Formula; Symmetry; Theory; Bare plasma frequency ω_pl [eV]; r.m.s. Fermi speed [×10⁵ m/s]; Product of resistivity and mean free path [×10⁻¹⁶ Ω m²]; Smallest principal plasma frequency [eV]; Maximum Drude plasma frequency [eV]; Figure of merit ρλ along the optimal transport axis [×10⁻¹⁶ Ω m²]
tetragonal ZrMg₆Sc; P4/mmm, no. 123; r2SCAN; 3.05; 5.33; 30.6; 2.90; 3.13; 28.8
tetragonal CuPd₆Cr; P4/mmm, no. 123; r2SCAN; 3.71; 2.56; 10.8; 3.27; 3.91; 10.2